Computed values

Compound	Case	Method	Remark	Charge-state transition level (+/0) referenced to the VBM [eV]	Charge-state transition level (+/0) under the CBM [eV]
a-La$_{0.2}$Al$_{0.2}$O$_{0.6}$	Li$_{\mathrm{i}}$ defect, site average	DFT-HSE06	this method failed its lab check; a learned potential made the glass	4.66	0.60